First-principles data

TiWN [Imma, #74] by r2SCAN → EPC constant λ 0.485, average distance an electron travels between collisions at 300 K 4.504 nm
rhodium monoboride (RhB) [Immm, #71] by r2SCAN → EPC constant λ 0.664, average distance an electron travels between collisions at 300 K 4.494 nm
TiMoAuAl [Pmmm, #47] by r2SCAN → EPC constant λ 0.344, average distance an electron travels between collisions at 300 K 6.543 nm
Ti₂Ru [Cmcm, #63] by r2SCAN → EPC constant λ 0.460, average distance an electron travels between collisions at 300 K 6.506 nm
Zr₃Ga [Pm-3m, #221] by PBEsol (remark: doubtful: two programs disagree under PBEsol) → EPC constant λ 0.414
NbWPd2 [Pmmm] by r2SCAN → EPC constant λ 0.388, average distance an electron travels between collisions at 300 K 7.821 nm
CaNiGa₂ [Cmcm, #63] by PBEsol → EPC constant λ 0.379, average distance an electron travels between collisions at 300 K 7.434 nm
NbMo₂Si₆ [C222, #21] by r2SCAN → EPC constant λ 0.278, average distance an electron travels between collisions at 300 K 7.223 nm